Calculated properties

orthorhombic OsAlP [No. 41], (010) facet | r2SCAN+rVV10 | surface formation energy 2.34 J m-2
trigonal PtAu2 [No. 164], (11-20) facet, 5.7 Å thin film | GAM (remark: doubtful: it includes the strain energy of another functional's geometry) | surface formation energy 1.07 J m-2
ZrV2B2 [I4/mmm], (100) surface, 5.1 Å film | r2SCAN (remark: doubtful: it includes the strain energy of another functional's geometry) | surface formation energy 3.16 J m-2
orthorhombic Cu2SnSeS2 [No. 36], (100) facet, terminated by CuS over SnSe | r2SCAN | surface formation energy 0.31 J m-2
hexagonal SrLaGa4 [No. 191], (10-12) facet, terminated by Ga over Ga and SrLa | r2SCAN | surface formation energy 0.92 J m-2
tetragonal MgMnSi [No. 129], (100) facet, 7.6 Å thin film | HSEsol (remark: doubtful: it includes the strain energy of another functional's geometry) | surface formation energy 1.34 J m-2
Fe2AlS4 [R3m], (01-12) surface | r2SCAN | surface formation energy 0.45 J m-2
rhombohedral BaAl2Sb2O7 [No. 155], (01-12) facet, terminated by SbO over O | r2SCAN | surface formation energy 0.94 J m-2
tetragonal Ni4BeSi [No. 99], (100) facet | r2SCAN | surface formation energy 2.37 J m-2
FeCo2B [Pnma], (021) surface | r2SCAN | surface formation energy 2.74 J m-2
Cs2Pb2Te3 [C2/c], (021) surface | r2SCAN+rVV10 (remark: perhaps lowered by a distortion) | surface formation energy 0.27 J m-2
monoclinic Hf3Zr3O10Se2 [No. 7], (31-1) facet | r2SCAN+rVV10 (remark: may be polar) | surface formation energy 1.50 J m-2
hexagonal SrHgZn4 [No. 187], (11-20) facet | r2SCAN | surface formation energy 0.77 J m-2
SrCaHf2O6 [R3], (10-14) surface | r2SCAN+rVV10 | surface formation energy 1.76 J m-2
wurtzite cadmium telluride, (21-30) facet | r2SCAN+rVV10 | surface formation energy 0.34 J m-2
monoclinic Ba2Bi2O5 [No. 14], (100) facet | r2SCAN | surface formation energy 0.31 J m-2
fcc gallium, (100) facet | PBEsol | surface formation energy 0.60 J m-2; vs experiment: Ga (Cmce): mean surface energy 0.77 J/m² (293 K)
monoclinic Cd32SnSe23S8 [No. 8], (110) facet | r2SCAN | surface formation energy 0.32 J m-2
tetragonal K2BaF4 [No. 141], (101) facet | r2SCAN | surface formation energy 0.43 J m-2
tetragonal Ir2TaGa [No. 123], (001) facet | r2SCAN | surface formation energy 2.02 J m-2
TiNiGe2 [P4/nmm], (100) surface, 5.5 Å film | MACE-MPA-0 (machine-learned potential) | surface formation energy 1.54 J m-2
monoclinic InSb3Se6 [No. 11], (30-1) facet | r2SCAN+rVV10 (remark: perhaps lowered by a distortion) | surface formation energy 0.21 J m-2
orthorhombic Th3GeSi [No. 65], (221) facet | r2SCAN | surface formation energy 1.29 J m-2
tetragonal TiNi4 [No. 87], (110) facet, 7.9 Å thin film | HSE06 (remark: doubtful: it includes the strain energy of another functional's geometry) | surface formation energy 2.27 J m-2